At the r²SCAN level, the 119Sn Mössbauer spectrum of Pd9GaSn2 (P4/mmm) shows a Sn Mössbauer shift δ (w.r.t. CaSnO3 or SnO2) of 1.67 mm/s, a tin quadrupole splitting Δ of -0.02 mm/s, an EFG V_zz (Sn) of 0.21 ×10²¹ V/m² and an EFG asymmetry parameter η at the Sn site of 0.00.
At the r²SCAN level, recoil-free γ-ray resonance absorption by tin-119 in SnHf4SiC2 (P-6m2) shows a Sn Mössbauer shift δ (w.r.t. CaSnO3 or SnO2) of 1.99 mm/s, a tin quadrupole splitting Δ of 2.41 mm/s, an EFG V_zz (Sn) of -29.0 ×10²¹ V/m² and an EFG asymmetry parameter η at the Sn site of 0.00.
At the r²SCAN level, recoil-free γ-ray resonance absorption by tin-119 in SnGa3Pt4La2 (P-4m2) shows a Sn Mössbauer shift δ (w.r.t. CaSnO3 or SnO2) of 1.60 mm/s, a tin quadrupole splitting Δ of 0.67 mm/s, an EFG V_zz (Sn) of -8.08 ×10²¹ V/m² and an EFG asymmetry parameter η at the Sn site of 0.00.
At the r²SCAN level, recoil-free γ-ray resonance absorption by tin-119 in ZnSnF6 (zinc hexafluorostannate) (R-3) shows a Sn Mössbauer shift δ (w.r.t. CaSnO3 or SnO2) of -0.33 mm/s, a tin quadrupole splitting Δ of 0.07 mm/s, an EFG V_zz (Sn) of -0.89 ×10²¹ V/m² and an EFG asymmetry parameter η at the Sn site of 0.00.
According to r²SCAN, the 119Sn Mössbauer spectrum of Mn2Ir5SnB2 (P4/mbm) has a Sn Mössbauer shift δ (w.r.t. CaSnO3 or SnO2) of 1.14 mm/s, a tin quadrupole splitting Δ of -1.00 mm/s, an EFG V_zz (Sn) of 12.0 ×10²¹ V/m² and an EFG asymmetry parameter η at the Sn site of 0.00.
According to r²SCAN, recoil-free γ-ray resonance absorption by tin-119 in Sn4Pd4Ca3 (I-43m) has a Sn Mössbauer shift δ (w.r.t. CaSnO3 or SnO2) of 1.85 mm/s, a tin quadrupole splitting Δ of 1.47 mm/s, an EFG V_zz (Sn) of -17.8 ×10²¹ V/m² and an EFG asymmetry parameter η at the Sn site of 0.00.
According to r2SCAN+rVV10, recoil-free γ-ray resonance absorption by tin-119 in SnCl4 (tin tetrachloride) (P2_1/c) has a Sn Mössbauer shift δ (w.r.t. CaSnO3 or SnO2) of 0.91 mm/s, a tin quadrupole splitting Δ of -0.08 mm/s, an EFG V_zz (Sn) of 0.84 ×10²¹ V/m² and an EFG asymmetry parameter η at the Sn site of 0.85.
According to r2SCAN+rVV10, recoil-free γ-ray resonance absorption by tin-119 in SnBiBa2S5 (Cmc2_1) has a Sn Mössbauer shift δ (w.r.t. CaSnO3 or SnO2) of 2.32 mm/s, a tin quadrupole splitting Δ of 1.09 mm/s, an EFG V_zz (Sn) of 11.4 ×10²¹ V/m² and an EFG asymmetry parameter η at the Sn site of 0.98.
According to r²SCAN, recoil-free γ-ray resonance absorption by tin-119 in SnLa2Ca (P4/mmm) has a Sn Mössbauer shift δ (w.r.t. CaSnO3 or SnO2) of 1.76 mm/s, a tin quadrupole splitting Δ of 0.17 mm/s, an EFG V_zz (Sn) of -2.09 ×10²¹ V/m² and an EFG asymmetry parameter η at the Sn site of 0.00.
According to r2SCAN+rVV10, the 119Sn Mössbauer spectrum of Ba2SnS4 (P21/c) has a Sn Mössbauer shift δ (w.r.t. CaSnO3 or SnO2) of 1.27 mm/s, a tin quadrupole splitting Δ of 0.35 mm/s, an EFG V_zz (Sn) of -4.16 ×10²¹ V/m² and an EFG asymmetry parameter η at the Sn site of 0.26.
At the r2SCAN+rVV10 level, recoil-free γ-ray resonance absorption by tin-119 in SnThI6 (P-31c) shows a Sn Mössbauer shift δ (w.r.t. CaSnO3 or SnO2) of 3.99 mm/s, a tin quadrupole splitting Δ of -0.02 mm/s, an EFG V_zz (Sn) of 0.29 ×10²¹ V/m² and an EFG asymmetry parameter η at the Sn site of 0.00.
According to r²SCAN, recoil-free γ-ray resonance absorption by tin-119 in Ti2SnP3O12 (R-3c) has a Sn Mössbauer shift δ (w.r.t. CaSnO3 or SnO2) of 4.52 mm/s, a tin quadrupole splitting Δ of 0.76 mm/s, an EFG V_zz (Sn) of -9.13 ×10²¹ V/m² and an EFG asymmetry parameter η at the Sn site of 0.00.
According to r²SCAN, recoil-free γ-ray resonance absorption by tin-119 in SnGa2In5 (P-1) has a Sn Mössbauer shift δ (w.r.t. CaSnO3 or SnO2) of 2.62 mm/s, a tin quadrupole splitting Δ of 0.78 mm/s, an EFG V_zz (Sn) of -9.37 ×10²¹ V/m² and an EFG asymmetry parameter η at the Sn site of 0.10.
At the r²SCAN level, the 119Sn Mössbauer spectrum of Pt5GaSn (P4/mmm) shows a Sn Mössbauer shift δ (w.r.t. CaSnO3 or SnO2) of 1.25 mm/s, a tin quadrupole splitting Δ of 0.09 mm/s, an EFG V_zz (Sn) of -1.09 ×10²¹ V/m² and an EFG asymmetry parameter η at the Sn site of 0.00.
According to r2SCAN+rVV10, the 119Sn Mössbauer spectrum of Y4SnS2 (Cmcm) has a Sn Mössbauer shift δ (w.r.t. CaSnO3 or SnO2) of 1.80 mm/s, a tin quadrupole splitting Δ of 1.10 mm/s, an EFG V_zz (Sn) of -12.7 ×10²¹ V/m² and an EFG asymmetry parameter η at the Sn site of 0.50.
At the r²SCAN level, the 119Sn Mössbauer spectrum of CoNi6Sn (P-6m2) shows a Sn Mössbauer shift δ (w.r.t. CaSnO3 or SnO2) of 1.30 mm/s, a tin quadrupole splitting Δ of -0.12 mm/s, an EFG V_zz (Sn) of 1.50 ×10²¹ V/m² and an EFG asymmetry parameter η at the Sn site of 0.00.
At the r²SCAN level, the 119Sn Mössbauer spectrum of LiAcPt2Sn2 (P-3m1) shows a Sn Mössbauer shift δ (w.r.t. CaSnO3 or SnO2) of 1.74 mm/s, a tin quadrupole splitting Δ of -0.85 mm/s, an EFG V_zz (Sn) of 10.3 ×10²¹ V/m² and an EFG asymmetry parameter η at the Sn site of 0.00.
At the r²SCAN level, the 119Sn Mössbauer spectrum of Sc3Ir2Sn3 (P-62m) shows a Sn Mössbauer shift δ (w.r.t. CaSnO3 or SnO2) of 1.87 mm/s, a tin quadrupole splitting Δ of 1.02 mm/s, an EFG V_zz (Sn) of -12.3 ×10²¹ V/m² and an EFG asymmetry parameter η at the Sn site of 0.15.
According to r²SCAN, recoil-free γ-ray resonance absorption by tin-119 in Sn2Ag2La2Ba (R-3m) has a Sn Mössbauer shift δ (w.r.t. CaSnO3 or SnO2) of 1.90 mm/s, a tin quadrupole splitting Δ of 0.74 mm/s, an EFG V_zz (Sn) of -8.94 ×10²¹ V/m² and an EFG asymmetry parameter η at the Sn site of 0.00.
At the r²SCAN level, recoil-free γ-ray resonance absorption by tin-119 in Sn3GaHf5 (P6_3/mcm) shows a Sn Mössbauer shift δ (w.r.t. CaSnO3 or SnO2) of 1.62 mm/s, a tin quadrupole splitting Δ of 0.70 mm/s, an EFG V_zz (Sn) of -7.61 ×10²¹ V/m² and an EFG asymmetry parameter η at the Sn site of 0.83.
At the r2SCAN+rVV10 level, recoil-free γ-ray resonance absorption by tin-119 in SnAg3Te2 (C2/m) shows a Sn Mössbauer shift δ (w.r.t. CaSnO3 or SnO2) of 2.80 mm/s, a tin quadrupole splitting Δ of 2.91 mm/s, an EFG V_zz (Sn) of -35.0 ×10²¹ V/m² and an EFG asymmetry parameter η at the Sn site of 0.15.
According to r²SCAN, recoil-free γ-ray resonance absorption by tin-119 in SnBa2OF6 (Cc) has a Sn Mössbauer shift δ (w.r.t. CaSnO3 or SnO2) of -0.02 mm/s, a tin quadrupole splitting Δ of 1.76 mm/s, an EFG V_zz (Sn) of -21.1 ×10²¹ V/m² and an EFG asymmetry parameter η at the Sn site of 0.12.
At the r²SCAN level, recoil-free γ-ray resonance absorption by tin-119 in Sn2IrEu (Cmcm) shows a Sn Mössbauer shift δ (w.r.t. CaSnO3 or SnO2) of 1.78 mm/s, a tin quadrupole splitting Δ of -1.19 mm/s, an EFG V_zz (Sn) of 14.2 ×10²¹ V/m² and an EFG asymmetry parameter η at the Sn site of 0.31.
According to r²SCAN, the 119Sn Mössbauer spectrum of BaCaSn (P63mc) has a Sn Mössbauer shift δ (w.r.t. CaSnO3 or SnO2) of 1.82 mm/s, a tin quadrupole splitting Δ of -0.73 mm/s, an EFG V_zz (Sn) of 8.76 ×10²¹ V/m² and an EFG asymmetry parameter η at the Sn site of 0.00.
At the r²SCAN level, recoil-free γ-ray resonance absorption by tin-119 in SnTh3C (Cmcm) shows a Sn Mössbauer shift δ (w.r.t. CaSnO3 or SnO2) of 1.87 mm/s, a tin quadrupole splitting Δ of 0.53 mm/s, an EFG V_zz (Sn) of -6.29 ×10²¹ V/m² and an EFG asymmetry parameter η at the Sn site of 0.24.
According to r²SCAN, the 119Sn Mössbauer spectrum of Ti3NbSn2 (Cmmm) has a Sn Mössbauer shift δ (w.r.t. CaSnO3 or SnO2) of 1.62 mm/s, a tin quadrupole splitting Δ of -0.30 mm/s, an EFG V_zz (Sn) of 3.67 ×10²¹ V/m² and an EFG asymmetry parameter η at the Sn site of 0.08.